First-principles data

crystal & functional & remark & calculated E$_g$,ins [eV] \\
\hline
interface between Sc$_2$O$_3$ and InGaAs$_2$ & dielectric-dependent PBE0 & a learned potential made the glass; this method failed its lab check & 5.777 \\
interface between Si$_{0.4}$Ti$_{0.6}$O$_2$ and SiGe & dielectric-dependent PBE0 & a learned potential made the glass; this method failed its lab check & 6.119 \\
interface between AlN$_{0.14}$O$_{1.29}$ and GaN & dielectric-dependent PBE0 & a learned potential made the glass & 6.48 \\
interface between Ti$_{0.9}$Al$_{0.1}$O$_{1.19}$N$_{0.51}$ and GaN & dielectric-dependent PBE0 & a learned potential made the glass & 3.245 \\
amorphous Ge2Ta2O9 on GaN & dielectric-dependent PBE0 & a learned potential made the glass & 6.459 \\
interface between Y$_{0.6}$Er$_{0.4}$O$_{1.5}$ and SiGe & dielectric-dependent PBE0 & a learned potential made the glass; this method failed its lab check; 4f levels left out & 5.606 \\
interface between Ga$_2$O$_3$ and AlGaAs$_2$ & dielectric-dependent PBE0 & a learned potential made the glass; this method failed its lab check & 4.686 \\
interface between Ta$_{0.9}$Al$_{0.1}$O$_{2.4}$ and 4H-SiC & dielectric-dependent PBE0 & a learned potential made the glass & 5.75 \\
interface between Ti$_{0.6}$Be$_{0.4}$O$_{1.6}$ and monolayer WS$_2$ & dielectric-dependent PBE0 & a learned potential made the glass; this method failed its lab check & 5.052 \\
interface between Si$_{0.2}$Hf$_{0.8}$O$_2$ and 4H-SiC & dielectric-dependent PBE0 & a learned potential made the glass & 6.597 \\
interface between Be$_{0.9}$Lu$_{0.1}$O$_{0.64}$N$_{0.27}$ and GaN & dielectric-dependent PBE0 & a learned potential made the glass & 5.736 \\
interface between Nb$_{0.8}$Ta$_{0.2}$O$_{2.14}$N$_{0.24}$ and Si & dielectric-dependent PBE0 & a learned potential made the glass; this method failed its lab check & 4.422 \\
amorphous Be0.9P0.1O1.15 on 4H-SiC & dielectric-dependent PBE0 & a learned potential made the glass & 8.641 \\
interface between Zr$_{0.9}$La$_{0.1}$O$_{1.95}$ and SiGe & dielectric-dependent PBE0 & a learned potential made the glass; this method failed its lab check & 5.563 \\